Calculated properties

Task: estimate the r2SCAN with independent particles and HSE06's gap, where absorption reaches 1 per μm result for β-bismuth tetratitanate (remark: by direct transitions alone, 0.65 eV above the indirect gap).
Answer: photon energy at which the absorption coefficient reaches 1 μm⁻¹ 4.22 eV